{"formula": "Al₅Sb₃Se₃", "sg": "#25", "xc": "DFT (r2SCAN)", "refractive index for light polarized along the a axis": 2.754, "n_b": 2.672, "n (E ∥ c)": 2.731}
{"formula": "ordered SnSe₀.₅S₀.₅", "sg": "#26", "xc": "r²SCAN and r²SCAN+rVV10", "refractive index for light polarized along the a axis": 3.842, "n_b": 3.590, "n (E ∥ c)": 3.730}
{"formula": "hexagonal CdTe", "xc": "DFT (r2SCAN)", "ordinary refractive index": 2.689, "n (E ∥ c)": 2.711, "experiment": "CdTe (F-43m): refractive index = 2.69 (at 10000 nm, 298 K), refractive index = 2.67 (at 2000 nm)"}
{"formula": "ScGeSbO₆", "sg": "#102", "xc": "DFT (r2SCAN)", "ordinary refractive index": 2.013, "n (E ∥ c)": 2.121}
{"formula": "C₃H₅N₅O₃Zn", "sg": "#9", "xc": "DFT (r2SCAN)", "n (E ∥ c)": 1.530, "n_b": 1.710, "refractive index for light polarized at θ = 66° from z and φ = 0° from x": 1.766}
{"formula": "C9H6N12S4Zn4", "sg": "R3m", "xc": "DFT (r2SCAN)", "ordinary refractive index": 1.851, "n (E ∥ c)": 1.651}